Computed values

BiCu2InSe4 (space group I-42m) | r²SCAN+rVV10 | ΔE_hull: 90 meV per atom | E_coh: 3.38 eV/atom | crystal density: 6.17 g/cc | ΔH_f (incl. SOC): -0.321 eV/atom
La3ZnN (space group Pm-3m), (110) surface | DFT-r2SCAN (remark: perhaps lowered by a distortion) | specific surface energy: 0.79 J m⁻²
MoRuScZnBa4O12 (space group Pmmn) | HSE06+D3 | net spin moment: 0.00 μB per atom
SrLi4P2 (space group R-3m) | DFT-HSE06 | calculated minimum vertical gap between the valence and conduction bands: 2.47 eV